Computed values

Compound & Symmetry & System & Theory & Remark & Result \\
\hline
ZnAlBiTe & Cm, no. 8 & - & r2SCAN+D3(BJ)-ATM & - & volume per atom 30.0 Å^3/atom \\
RbLuO2 & R-3m, no. 166 & lutetium interstitial (Lu(i)) & r2SCAN with HSE06 band edges & further charges may be stable & charge-state transition level (+1/+3) referenced to the VBM 3.28 eV; charge-state transition level (+1/+3) under the CBM 1.74 eV \\
CSe2 & Pa-3 & at 0.5 GPa & GW (G₀W₀@PBE) & - & computed lowest direct band-gap energy E_dir 4.135 eV \\
Y6AgGa5 & Cmmm & - & r2SCAN & - & stiffness coefficient c44 52.6 GPa; stiffness coefficient c55 53.6 GPa; stiffness coefficient c66 19.9 GPa \\